Co<sub>2</sub>Fe<sub>3</sub>SbP<sub>6</sub>O<sub>24</sub> [#1], 121Sb Mössbauer parameters by r2SCAN => isomer shift against InSb (Sb) 9.43 mm/s, quadrupole coupling (Sb) -0.09 mm/s, field gradient Vzz (Sb) 0.21 ×10²¹ V/m², field gradient's asymmetry (Sb) 0.72